[DFT (r2SCAN)] rhombohedral MnFe3Si4 in R3, (01-12)-oriented surface, terminated by half a plane of Si over Si and FeSi and, on the other side, terminated by half a plane of Si over FeSi: mean E_surf = 1.99 J/m², mean tensile surface stress τ (in-plane average) = 1.1 N/m